Simulation summary

Task: estimate the r²SCAN result for Sr2Au4Zn3Sn [P-4m2].
Answer: width of the hyperbolic region 0.00 eV and avg. Im ε_inter for λ from 800 to 2500 nm 47

Task: estimate the r²SCAN result for Ta6MgC3S6 [C2/m].
Answer: width of the hyperbolic region 1.28 eV and avg. Im ε_inter for λ from 800 to 2500 nm 8.7

Q: What does r²SCAN give for AuNiY2 [P21/m]?
A: The width of the hyperbolic region is 0.00 eV and the avg. Im ε_inter for λ from 800 to 2500 nm is 37.

Q: What does r²SCAN give for Al2Cu5Fe [P4/mmm]?
A: The width of the hyperbolic region is 0.00 eV and the avg. Im ε_inter for λ from 800 to 2500 nm is 32.

Q: What does r²SCAN give for Cu5Sc4La [P4/mmm]?
A: The width of the hyperbolic region is 0.00 eV and the avg. Im ε_inter for λ from 800 to 2500 nm is 31.

Task: estimate the r²SCAN result for ordered PtIn0.5Al0.5 [Pmmm].
Answer: width of the hyperbolic region 0.00 eV and avg. Im ε_inter for λ from 800 to 2500 nm 27

Q: What does r²SCAN give for Zn14AgPd [P4/mmm]?
A: The width of the hyperbolic region is 0.00 eV and the avg. Im ε_inter for λ from 800 to 2500 nm is 50.

Q: What does r²SCAN give for Rh3TaSc2 [Cmmm]?
A: The width of the hyperbolic region is 0.00 eV and the avg. Im ε_inter for λ from 800 to 2500 nm is 30.